r2SCAN+rVV10 predicts that Fr<sub>2</sub>LiYbBr<sub>6</sub> (space group Fm-3m) has a m*<sub>DOS</sub> (electrons) of 7.9 m_0, a conduction band effective density of states N<sub>c</sub> at 300 K of 5.6e+20 cm⁻³, a splitting between the lowest CB and the next like-spin CB of 4.83 eV, an effective mass of a hole (m*<sub>h</sub>) of 1.8 m_0, a hole DOS effective mass of 5.4 m_0 and a hole effective density of states (Nv) at 300 K of 3.2e+20 cm⁻³.
r2SCAN+rVV10 predicts that FrRuCl6 (space group R-3m) has a m*<sub>DOS</sub> (electrons) of 2.8 m_0, a conduction band effective density of states N<sub>c</sub> at 300 K of 1.2e+20 cm⁻³, a splitting between the lowest CB and the next like-spin CB of 0.12 eV, an effective mass of a hole (m*<sub>h</sub>) of 2.4 m_0, a hole DOS effective mass of 3.4 m_0 and a hole effective density of states (Nv) at 300 K of 1.5e+20 cm⁻³.
r²SCAN gives Pr5Si3N9 (space group Cmce) a m*<sub>DOS</sub> (electrons) of 1.9 m_0, a conduction band effective density of states N<sub>c</sub> at 300 K of 6.5e+19 cm⁻³, an energy separation to the next conduction band of 0.00 eV, an effective mass of a hole (m*<sub>h</sub>) of 1.2 m_0, a hole DOS effective mass of 1.7 m_0 and a hole effective density of states (Nv) at 300 K of 5.4e+19 cm⁻³.
r2SCAN+rVV10 predicts that K2PbCl2F2 (space group I4/mmm) has a m*<sub>DOS</sub> (electrons) of 1.3 m_0, a conduction band effective density of states N<sub>c</sub> at 300 K of 3.6e+19 cm⁻³, an energy separation to the next conduction band of 0.00 eV, an effective mass of a hole (m*<sub>h</sub>) of 0.61 m_0, a hole DOS effective mass of 1.6 m_0 and a hole effective density of states (Nv) at 300 K of 5.3e+19 cm⁻³.